When Hg4C4PN7 (P1) is calculated with rVV10, the volume of the conventional unit cell (Z = 1) is 275.7 Å³.

When ordered AlP0.5As0.5 (Pmn21) is calculated with DFT-PBEsol, the unit cell volume (8 atoms) is 173.2 Å³.

We ran PET-MAD-S 1.6 (machine-learned potential) on RhSbSe (P213) and found that its unit cell volume (Z = 4) is 240.8 Å³.

We ran DFT-PBEsol on anti-ReO3-type Na3N and found that its unit cell volume is 103.5 Å³ and its number of atoms in the cell is 4.

When Cd2MgTe3 (P3m1) is calculated with DFT (LDA), the conventional cell volume (Z = 2) is 389.2 Å³ and the volume per atom is 32.43 Å³.

We ran DFT-PBEsol on Ag2S (Cmcm) and found that its unit-cell volume (12 atoms) is 231.8 Å³.

When Sc4Ge4NO2F27 (P1) is calculated with r2SCAN+rVV10, the unit-cell volume is 544.2 Å³ and the number of atoms in the cell is 38.

We ran r2SCAN+rVV10 on PdBa2H4 (I4/mmm) and found that its unit cell volume (14 atoms) is 243.3 Å³.